Q: What does DFT-r2SCAN give for a neutral palladium vacancy (site 3 of 4) in Pd$_{9}$Cr$_{2}$Sc [P4/mmm] (calculated in a cell of 48 atoms) (remark: not the ground state)?
A: The mean outward displacement of first-shell atoms from the defect site is -0.047 Å and the largest displacement magnitude among host-lattice atoms is 0.079 Å.

Task: estimate the r2SCAN+D3(BJ) result for a neutral selenium vacancy (site 2 of 2) in Sn$_{3}$HfS$_{6}$Se$_{2}$ [Pm] (calculated in a cell of 24 atoms).
Answer: mean outward displacement of first-shell atoms from the defect site 0.025 Å and largest displacement magnitude among host-lattice atoms 0.522 Å

Q: What does DFT-PBEsol give for a neutral aluminum vacancy in AlAu$_{5}$ [P-62m] (calculated in a cell of 36 atoms)?
A: The mean outward displacement of first-shell atoms from the defect site is -0.014 Å and the largest displacement magnitude among host-lattice atoms is 0.037 Å.

Task: estimate the DFT-r2SCAN result for a neutral indium-on-antimony antisite (site 2 of 3) in AlIn$_{5}$As$_{3}$Sb$_{3}$ [P3m1] (calculated in a cell of 36 atoms).
Answer: mean outward displacement of first-shell atoms from the defect site -0.013 Å and largest displacement magnitude among host-lattice atoms 0.116 Å

Q: What does DFT-PBEsol give for a neutral indium-on-germanium antisite in In$_{3}$AuSr$_{3}$Ge$_{2}$ [P31m] (calculated in a cell of 27 atoms)?
A: The mean outward displacement of first-shell atoms from the defect site is 0.050 Å and the largest displacement magnitude among host-lattice atoms is 0.067 Å.

Q: What does DFT-r2SCAN give for a neutral rhodium vacancy (site 1 of 3) in PtRh$_{3}$Y$_{4}$ [P4/mmm] (calculated in a cell of 32 atoms)?
A: The mean outward displacement of first-shell atoms from the defect site is -0.006 Å and the largest displacement magnitude among host-lattice atoms is 0.014 Å.

Task: estimate the DFT-r2SCAN result for a neutral nitrogen vacancy (site 3 of 6) in Ga$_{2}$In$_{3}$ScN$_{6}$ [P3m1] (calculated in a cell of 36 atoms).
Answer: mean outward displacement of first-shell atoms from the defect site -0.117 Å and largest displacement magnitude among host-lattice atoms 0.136 Å

Q: What does DFT-r2SCAN give for a neutral barium vacancy in In$_{6}$ZnBa [P4/mmm] (calculated in a cell of 32 atoms)?
A: The mean outward displacement of first-shell atoms from the defect site is -0.041 Å and the largest displacement magnitude among host-lattice atoms is 0.106 Å.